compound; space group; case; theory; result; measured
rock-salt PbSe; Fm-3m, No. 225; (100) facet, outermost layer PbSe, subsurface PbSe, from the bulk band edges; HSE; surface electron affinity 3.76 eV; PbSe (Fm-3m): surface electron affinity = 4.2 eV
Mo2Ru3Ni3 intermetallic; P-6m2, No. 187; -; GGA-PBEsol; density of states within about 0.4 eV of the Fermi level 0.822 states/eV per atom; -
V2RhPt intermetallic; P4/mmm, No. 123; -; r²SCAN; "mean Bader charge (V) 1.09 e; mean Bader charge (Rh) -0.81 e; mean Bader charge (Pt) -1.37 e"; -
Sr3Nb2O8; R-3m; (0001) surface, ending in Sr over 3 O, from the bulk band edges; r²SCAN; surface electron affinity -0.46 eV; -